Simulation summary

triclinic C$_{8}$H$_{8}$ClN$_{3}$S (P$\bar{1}$) was studied in r²SCAN+rVV10, where its formation energy equals -0.03 eV/atom.
HgTe (P63/mmc) was studied in RPA@r²SCAN (remark: doubtful: it includes the strain energy of another functional's geometry), where its formation energy equals 0.02 eV/atom. When HgTe (F-43m) is measured, the formation enthalpy is -7.6 kcal/mol, or -0.165 eV/atom (298 K).
Within r²SCAN, Hf4Pd3Au (Pm) is found to have a formation energy of -0.63 eV/atom.
Within r²SCAN+U, Rb2BiPuO6 (Fm-3m) is found to have a formation energy of -2.05 eV/atom.
cubic Zr$_{2}$FeRu (Fm$\bar{3}$m) was studied in r²SCAN, where its formation energy equals -0.36 eV/atom.
tetragonal Co$_{3}$CuNi$_{4}$ (P4/mmm) was studied in r²SCAN, where its formation energy equals 0.00 eV/atom.
MgGeN2 (I-42d) was studied in r²SCAN, where its formation energy equals -0.71 eV/atom.
monoclinic NaAgAl$_{2}$S$_{2}$Te$_{2}$ (C2) was studied in PET-OMAD-S (machine-learned potential), where its formation energy equals -0.69 eV/atom.